Computed values

1. ZnAlON (Pmc21, No. 26): HSE06+D3 cell volume per atom 11 Å³/atom